## Mg2ZnSeS2 (Cmc21), Ni on Mg's site, in the growth that favours it most
r2SCAN with HSE06 band edges results
formation energy with Fermi level at valence band top (charge +2): 0.74 eV
formation energy with Fermi level at valence band top (charge +1): -0.08 eV
formation energy with Fermi level at valence band top (charge 0): 0.57 eV
formation energy with Fermi level at valence band top (charge -1): 3.29 eV
formation energy with Fermi level at valence band top (charge -2): 7.64 eV

## antifluorite sodium sulfide, $\mathrm{Ca_{Na}}$ defect, growth conditions giving the lowest defect formation energy
r2SCAN with HSE06 band edges results
formation energy with Fermi level at valence band top (charge +1): -2.25 eV
formation energy with Fermi level at valence band top (charge 0): 1.17 eV

## Al$_2$GeSe (#122), $\mathrm{Se_{Ge}}$ defect, growth conditions giving the lowest defect formation energy
r2SCAN with HSE06 band edges results
remark: further charges may be stable
formation energy with Fermi level at valence band top (charge +2): -0.74 eV
formation energy with Fermi level at valence band top (charge 0): 1.79 eV

## AgZnPO$_4$ (silver zinc phosphate) (#14), $\mathrm{H_{i}}$ defect, growth conditions giving the lowest defect formation energy
r2SCAN with HSE06 band edges results
formation energy with Fermi level at valence band top (charge +1): -0.61 eV
formation energy with Fermi level at valence band top (charge 0): 2.28 eV
formation energy with Fermi level at valence band top (charge -1): 4.76 eV

## SrSc$_2$(SeO$_3$)$_4$ (#2), $\mathrm{Mn_{Sc}}$ defect, 1e position (0.5, 0.5, 0), grown under conditions most conducive to this defect
r2SCAN with HSE06 band edges results
remark: further charges may be stable
formation energy with Fermi level at valence band top (charge -1): 2.88 eV

## delafossite YCuO$_2$ (#166), $\mathrm{H_{i}}$ defect, growth conditions giving the lowest defect formation energy
r2SCAN with HSE06 band edges results
formation energy with Fermi level at valence band top (charge +1): 0.36 eV
formation energy with Fermi level at valence band top (charge 0): 1.74 eV
formation energy with Fermi level at valence band top (charge -1): 4.03 eV

## gamma-silicon nitride (#227), $\mathrm{P_{N}}$ defect, growth conditions giving the lowest defect formation energy
r2SCAN with HSE06 band edges results
remark: further charges may be stable
formation energy with Fermi level at valence band top (charge +3): 0.96 eV
formation energy with Fermi level at valence band top (charge +2): 2.09 eV
formation energy with Fermi level at valence band top (charge +1): 3.32 eV
formation energy with Fermi level at valence band top (charge 0): 5.11 eV
formation energy with Fermi level at valence band top (charge -1): 9.60 eV

## Sr$_2$GaTaO$_6$ (strontium gallium tantalate) (#87), $\mathrm{Si_{Ga}}$ defect, growth conditions giving the lowest defect formation energy
r2SCAN with HSE06 band edges results
remark: further charges may be stable
formation energy with Fermi level at valence band top (charge +1): -2.36 eV
formation energy with Fermi level at valence band top (charge 0): 2.49 eV

## HfSe3 (P21/m), S on Se's site, site 2e at 0.74 0.25 0.45, in the growth that favours it most
r2SCAN+rVV10 with HSE06 band edges results
formation energy with Fermi level at valence band top (charge 0): 0.05 eV

## maricite-type AgMgVO$_4$, $\mathrm{Mg_{Ag}}$ defect, in equilibrium with the host's decomposition products
r2SCAN with HSE06 band edges results
remark: further charges may be stable
formation energy with Fermi level at valence band top (charge +1): -0.77 eV
formation energy with Fermi level at valence band top (charge 0): 2.23 eV

## CsNaTiO3 (Cmcm), Na on Cs's site, in the growth that favours it most
r2SCAN with HSE06 band edges results
formation energy with Fermi level at valence band top (charge 0): 0.49 eV

## antiperovskite Sr$_3$GeO (#62), $\mathrm{V_{Sr}}$ defect, Wyckoff 4c, x = 0.01, y = 0.25, z = 0.06, in the chemical potential limit that most favors the defect
r2SCAN+rVV10 with HSE06 band edges results
remark: From another starting structure this defect rearranged the whole cell, so a lower form exists, its energies are upper limits, and its levels may be wrong
formation energy with Fermi level at valence band top (charge 0): 1.70 eV
formation energy with Fermi level at valence band top (charge -1): 1.70 eV
formation energy with Fermi level at valence band top (charge -2): 1.72 eV